r²SCANh run on body-centered tetragonal niobium dioxide (space group I41/a) finished: magnetic moment per formula unit = 0.00 μB
vdW-DF-cx run on V2MoS2Se4 (space group P3m1) (remark: other calculations of this phase find no net moment) finished: magnetic moment = 1.81 μB per formula unit